According to r²SCAN+U+rVV10, Cu2TiF8 [C2/m] has an electrons per atom (filled shells, Cu 3d) of 9.1, a band centre from the valence band top (filled shells, Cu 3d) of -2.29 eV, an electrons per atom (filled shells, Ti 3d) of 1.7, a band centre from the valence band top (filled shells, Ti 3d) of -3.94 eV, an electrons per atom (filled shells, F 2p) of 5.6 and a band centre from the valence band top (filled shells, F 2p) of -2.66 eV.
At the DFT (r2SCAN) level, TaWCo6 [P-6m2] shows an electrons per atom (filled shells, Ta 5d) of 4.2, a band centre from the Fermi level (filled shells, Ta 5d) of -3.16 eV, an electrons per atom (filled shells, W 5d) of 5.1, a band centre from the Fermi level (filled shells, W 5d) of -3.32 eV, an electrons per atom (filled shells, Co 3d) of 7.8 and a band centre from the Fermi level (filled shells, Co 3d) of -2.20 eV.
According to DFT (r2SCAN), YHf2Rh2 [I4/mmm] has an electrons per atom (filled shells, Y 4d) of 1.8, a band centre from the Fermi level (filled shells, Y 4d) of -2.02 eV, an electrons per atom (filled shells, Hf 5d) of 3.0, a band centre from the Fermi level (filled shells, Hf 5d) of -2.28 eV, an electrons per atom (filled shells, Rh 4d) of 8.3 and a band centre from the Fermi level (filled shells, Rh 4d) of -3.07 eV.
According to r²SCAN+rVV10, NaGaHfBr6 [P-31c] has an electrons per atom (filled shells, Ga 4s) of 1.9, a band centre from the valence band top (filled shells, Ga 4s) of -3.13 eV, an electrons per atom (filled shells, Ga 4p) of 0.9, an electrons per atom (filled shells, Hf 5d) of 2.5, an electrons per atom (filled shells, Br 4p) of 5.4 and a band centre from the valence band top (filled shells, Br 4p) of -2.52 eV.
According to DFT (r2SCAN), Ni9CuZn2 [P4/mmm] has an electrons per atom (filled shells, Ni 3d) of 8.9, a band centre from the Fermi level (filled shells, Ni 3d) of -1.90 eV, an electrons per atom (filled shells, Cu 3d) of 9.7, a band centre from the Fermi level (filled shells, Cu 3d) of -3.18 eV, an electrons per atom (filled shells, Zn 3d) of 10 and a band centre from the Fermi level (filled shells, Zn 3d) of -7.31 eV.
According to r²SCAN+rVV10, Fr4TeSe [P4/mmm] has an electrons per atom (filled shells, Te 5s) of 1.9, a band centre from the valence band top (filled shells, Te 5s) of -9.08 eV, an electrons per atom (filled shells, Te 5p) of 5.3, a band centre from the valence band top (filled shells, Te 5p) of -0.42 eV, an electrons per atom (filled shells, Se 4p) of 5.4 and a band centre from the valence band top (filled shells, Se 4p) of -0.36 eV.
According to r²SCAN+rVV10, C16H15BrN2OS2 [P-1] has an electrons per atom (filled shells, N 2p) of 3.2, a band centre from the valence band top (filled shells, N 2p) of -5.57 eV, an electrons per atom (filled shells, S 3p) of 4.0, a band centre from the valence band top (filled shells, S 3p) of -2.16 eV, an electrons per atom (filled shells, Br 4p) of 5.0 and a band centre from the valence band top (filled shells, Br 4p) of -2.82 eV.
According to r²SCAN+rVV10, C13H12F3NO2 [P21] has an electrons per atom (filled shells, C 2p) of 2.6, a band centre from the valence band top (filled shells, C 2p) of -4.67 eV, an electrons per atom (filled shells, H 1s) of 0.7, a band centre from the valence band top (filled shells, H 1s) of -5.02 eV, an electrons per atom (filled shells, O 2p) of 4.4 and a band centre from the valence band top (filled shells, O 2p) of -3.71 eV.